orthorhombic Zn₃CdMg₂Sr₃Sb₆ (Pnma) was studied in r²SCAN, where its volume of the conventional unit cell equals 1714 Å³ and its number of formula units Z equals 4.

Within r²SCAN, tetragonal Nb₂CrCN₂ (I4/mmm) is found to have a unit cell volume of 126.6 Å³ and a number of atoms in the cell of 12.

delafossite CuFeO2 (R-3m) was studied in r2SCAN+D3, where its unit cell volume (hexagonal axes) equals 134.5 Å³, its number of atoms in the cell equals 12 and its volume per atom equals 11.21 Å³.

Ta3Ge (P42/n) was studied in r²SCAN, where its unit-cell volume equals 551.7 Å³ and its number of formula units Z equals 8.

orthorhombic Zn₂RhHf (Cmm2) was studied in HSE, where its cell volume V (8 atoms) equals 128.9 Å³.

monoclinic Al₃B₅Sb₈ (Pm) was studied in PBE+D3(BJ), where its unit-cell volume (16 atoms) equals 333.3 Å³ and its volume per atom equals 20.83 Å³.

Within r²SCAN, tetragonal Sn₅Se₄Te (I4/mmm) is found to have a volume of the unit cell of 566.7 Å³ and a number of formula units Z of 2.

Within r²SCAN, tetragonal InV₂ (I4/mmm) is found to have a conventional cell volume (6 atoms) of 95.23 Å³ and a volume per atom of 15.87 Å³.

Within GGA-PBEsol, Sr2TeF2 (I4/mmm) is found to have a conventional cell volume (Z = 2) of 222.5 Å³.

HfInN2 (P4/nmm) was studied in r²SCAN, where its cell volume equals 97.43 Å³ and its number of formula units Z equals 2.

Within GGA-PBEsol, rhombohedral CdRb₂SeSO₆ (R3̄m) is found to have a volume of the unit cell (hexagonal axes, 66 atoms) of 1084 Å³ and a volume per atom of 16.43 Å³.

Within optB86b-vdW, orthorhombic LaNiC₂ (lanthanum nickel carbide) (Amm2) is found to have a unit cell volume of 110.1 Å³ and a number of atoms in the cell of 8.